DFT results

According to r2SCAN meta-GGA, monoclinic SrNb2O6 has a position of the strongest infrared absorption band of 572 cm^-1, an IR intensity of the most intense mode of 2599 km/mol, a total integrated IR intensity of 14536 km/mol and a highest polar longitudinal optical phonon frequency of 876 cm^-1. At the r²SCAN+rVV10 and r²SCAN level, YPSe2S2 (space group P-1) shows a position of the strongest infrared absorption band of 510 cm^-1, an IR intensity of the most intense mode of 378 km/mol, a total integrated IR intensity of 1628 km/mol and a highest polar longitudinal optical phonon frequency of 547 cm^-1. At the r2SCAN meta-GGA level, Ba2V2O7 (space group P-1) shows a position of the strongest infrared absorption band of 727 cm^-1, an IR intensity of the most intense mode of 1365 km/mol, a total integrated IR intensity of 7217 km/mol and a highest polar longitudinal optical phonon frequency of 954 cm^-1. According to r²SCAN+U and HSE06, NiAlF5 (space group Immm) has a position of the strongest infrared absorption band of 653 cm^-1, an IR intensity of the most intense mode of 598 km/mol, a total integrated IR intensity of 2211 km/mol and a highest polar longitudinal optical phonon frequency of 865 cm^-1.